At the r²SCAN+rVV10 level, monoclinic VRhSe4 [Cm, #8] shows a K0 of 45 GPa. According to r2SCAN, La2Ta2O7F2 [C2/m] (at 300 K) has a phonon frequency below which 50% of the heat is carried for a grain size of 100 nm of 78 1/cm and a phonon frequency below which 90% of the heat is carried for a grain size of 100 nm of 308 1/cm. According to r2SCAN, monoclinic Cu2CeK2S4 [C2/m, #12] has an effective electron mass in the b direction of 7.1 mₑ. At the r2SCAN level, tetragonal CuNa4KO2S [P4/mmm, #123] shows an atomic volume of 20 Å3/atom.